Simulation summary

Crystal & Symmetry & Case & Theory & Median free path (heat carriers) [nm] & Median speed (heat carriers) [km/s] & Median lifetime (heat carriers) [ps] \\
\hline
HgCdTe2 & P-4m2 & at 300 K & r2SCAN+rVV10 & 9.8 & 1.3 & 7.1 \\
Gd$_{2}$Cl$_{3}$ (gadolinium sesquichloride) & C2/m, no. 12 & at 300 K & r2SCAN+rVV10 & 32 & 1.7 & 17 \\
HoBi$_{2}$O$_{4}$Cl & P4/mmm, no. 123 & at 300 K & r²SCAN & 27 & 2.2 & 13 \\
MgZnZrO$_{4}$ & Imma, no. 74 & at 300 K & r²SCAN & 75 & 3.6 & 19 \\
Cr$_{2}$VSe$_{4}$ & C2/m, no. 12 & at 300 K & r²SCAN & 41 & 2.4 & 16 \\
SrAl$_{2}$As$_{2}$ & R-3m, no. 166 & at 600 K & r2SCAN+rVV10 & 19 & 2.5 & 8.0 \\
Ca$_{6}$CoN$_{5}$ & P6$_{3}$/mcm, no. 193 & at 600 K & r²SCAN & 6.9 & 3.7 & 1.6 \\
Ba$_{4}$Co$_{6}$F$_{19}$ & C2, no. 5 & at 300 K & r2SCAN+U & 19 & 2.2 & 7.3 \\